| Crystal | Symmetry | Theory | Result |
|---|---|---|---|
| tetragonal K$_{2}$CdZr(C$_{2}$O$_{4}$)$_{4}$·8H$_{2}$O | I$\bar{4}$ | r²SCAN+rVV10 | number of 1s electrons per hydrogen atom in filled states 0.4; occupied H 1s band center relative to the valence band maximum -6.27 eV; number of 2p electrons per carbon atom in filled states 1.9; occupied C 2p band center relative to the valence band maximum -6.41 eV; number of 2p electrons per oxygen atom in filled states 4.8; occupied O 2p band center relative to the valence band maximum -3.22 eV |
| CoMn(PO4)2 | P1 | r²SCAN+U | number of 2p electrons per oxygen atom in filled states 5.1; occupied O 2p band center relative to the valence band maximum -3.92 eV |
| orthorhombic GaMg$_{4}$Ba | Pmma | r2SCAN | number of 5p electrons per barium atom in filled states 6.0; band center ε_5p − E$_{F}$ of occupied Ba states -14.03 eV; number of 4s electrons per gallium atom in filled states 1.7; band center ε_4s − E$_{F}$ of occupied Ga states -6.32 eV; number of 4p electrons per gallium atom in filled states 3.9; band center ε_4p − E$_{F}$ of occupied Ga states -2.18 eV |
| monoclinic Co$_{3}$ZrAs$_{2}$ | C2/m | r2SCAN | number of 4p electrons per arsenic atom in filled states 3.7; band center ε_4p − E$_{F}$ of occupied As states -5.25 eV |
| monoclinic Au$_{3}$Sr$_{6}$Ba | P2$_{1}$/m | r2SCAN | number of 5p electrons per barium atom in filled states 6.0; band center ε_5p − E$_{F}$ of occupied Ba states -14.88 eV; number of 5d electrons per gold atom in filled states 9.9; band center ε_5d − E$_{F}$ of occupied Au states -4.80 eV |
| Ni12AlSb3 | P4/mmm | r2SCAN | number of 3d electrons per nickel atom in filled states 8.9; band center ε_3d − E$_{F}$ of occupied Ni states -2.06 eV; number of 3p electrons per aluminum atom in filled states 2.4; band center ε_3p − E$_{F}$ of occupied Al states -4.31 eV; number of 5s electrons per antimony atom in filled states 1.6; band center ε_5s − E$_{F}$ of occupied Sb states -11.12 eV |
| monoclinic C$_{10}$H$_{6}$I$_{2}$ | Cc | r²SCAN+rVV10 | number of 2p electrons per carbon atom in filled states 3.0; number of 1s electrons per hydrogen atom in filled states 0.6; occupied H 1s band center relative to the valence band maximum -6.16 eV; number of 5p electrons per iodine atom in filled states 5.0; occupied I 5p band center relative to the valence band maximum -2.50 eV |
| MgCu4ZnIn2 | P4/mmm | r2SCAN | number of 5p electrons per indium atom in filled states 3.3; band center ε_5p − E$_{F}$ of occupied In states -3.62 eV |
| monoclinic CoSc$_{3}$Ge$_{3}$ | C2/m | r2SCAN | number of 4p electrons per germanium atom in filled states 3.2; band center ε_4p − E$_{F}$ of occupied Ge states -3.06 eV |
| orthorhombic Sn$_{7}$Pd$_{2}$Sr$_{3}$ | Cmmm | r2SCAN | number of 4d electrons per palladium atom in filled states 9.4; band center ε_4d − E$_{F}$ of occupied Pd states -3.46 eV; number of 5s electrons per tin atom in filled states 1.6; band center ε_5s − E$_{F}$ of occupied Sn states -7.17 eV; number of 5p electrons per tin atom in filled states 2.9; band center ε_5p − E$_{F}$ of occupied Sn states -2.53 eV |
| Ni6Si5 | P21/m | r2SCAN | number of 3d electrons per nickel atom in filled states 8.9; band center ε_3d − E$_{F}$ of occupied Ni states -2.74 eV; number of 3p electrons per silicon atom in filled states 2.9; band center ε_3p − E$_{F}$ of occupied Si states -4.55 eV |
| triclinic CuPt$_{5}$La$_{6}$ | P$\bar{1}$ | r2SCAN | number of 3d electrons per copper atom in filled states 9.7; band center ε_3d − E$_{F}$ of occupied Cu states -2.78 eV |
| orthorhombic C$_{2}$H$_{5}$N$_{2}$Cl | Cmc2$_{1}$ | r²SCAN+rVV10 | number of 2p electrons per carbon atom in filled states 2.5; occupied C 2p band center relative to the valence band maximum -4.87 eV; number of 1s electrons per hydrogen atom in filled states 0.5; occupied H 1s band center relative to the valence band maximum -6.06 eV; number of 2p electrons per nitrogen atom in filled states 3.7; occupied N 2p band center relative to the valence band maximum -4.86 eV |
| monoclinic Pt$_{4}$B$_{3}$ | C2/c | r2SCAN | number of 5d electrons per platinum atom in filled states 8.7; band center ε_5d − E$_{F}$ of occupied Pt states -4.49 eV; number of 2p electrons per boron atom in filled states 2.4; band center ε_2p − E$_{F}$ of occupied B states -5.35 eV |
| La2RhPt3As4 | P-4m2 | r2SCAN | number of 5d electrons per platinum atom in filled states 8.8; band center ε_5d − E$_{F}$ of occupied Pt states -4.06 eV; number of 4s electrons per arsenic atom in filled states 1.6; band center ε_4s − E$_{F}$ of occupied As states -11.82 eV; number of 4p electrons per arsenic atom in filled states 3.5; band center ε_4p − E$_{F}$ of occupied As states -4.46 eV |
| tetragonal Ga$_{6}$ZrSc | P4/mmm | r2SCAN | number of 4p electrons per gallium atom in filled states 2.0; band center ε_4p − E$_{F}$ of occupied Ga states -4.08 eV |